Calculated properties

CuMg30AlO32 (space group P4/mmm) | DFT-HSE06 | unit-cell volume (Z = 1): 592.6 Å³ | volume per atom: 9.260 Å³
Fe1 Pb1 (space group P6/mmm, #191) | DFT (LDA) | volume of the conventional unit cell: 109.4 Å³ | number of formula units Z: 3
GeSi5 (space group P3m1) | MS2 | unit cell volume: 123.0 Å³ | number of formula units Z: 1
Au3 Cu1 Sn3 (space group R$\bar{3}$, #148) | HSEsol | cell volume V (hexagonal axes, Z = 6): 893.6 Å³
Fe1 Ni2 Pt1 (space group Fm$\bar{3}$m, #225) | DFT-PBE (remark: doubtful: a missing or small moment may come from starting with too little spin, or none) | conventional cell volume (16 atoms): 193.1 Å³
Ru2 V1 Zr1 (space group Fm$\bar{3}$m, #225) | SCAN | unit cell volume: 243.3 Å³ | number of atoms in the cell: 16
hcp Mg (space group P63/mmc) | vdW-DF-cx | cell volume V: 45.94 Å³ | number of atoms in the cell: 2
CsMoF3 (space group Pm-3m) | MACE-MPA-0 (machine-learned potential) | unit-cell volume: 102.0 Å³ | number of formula units Z: 1
Hf26 N35 (space group C2/m, #12) | DFT-r2SCAN | cell volume (Z = 2): 1619 Å³ | volume per atom: 13.27 Å³
Ca1 Ga1 Zn1 (space group P6$_{3}$/mmc, #194) | DFT-r2SCAN | unit cell volume (Z = 4): 253.3 Å³ | volume per atom: 21.11 Å³
Sc2MnFeAu8 (space group I4/mmm) | HSEsol | unit cell volume: 410.0 Å³ | number of formula units Z: 2
S1 Se1 Sn1 (space group P2/m, #10) | DFT (LDA) | unit cell volume: 139.1 Å³ | number of atoms in the cell: 6
Pd3 Sn1 Sr1 (space group Imma, #74) | DFT-r2SCAN | volume of the conventional unit cell (20 atoms): 455.2 Å³
RbI2 (space group I4/mmm) | WC | cell volume (Z = 4): 581.4 Å³
B4 Ta3 (space group Immm, #71) | DFT-r2SCAN | volume of the conventional unit cell: 144.2 Å³ | number of formula units Z: 2
Ga4AlSb5 (space group Imm2) | DFT-PBEsol | conventional cell volume: 573.3 Å³ | number of formula units Z: 2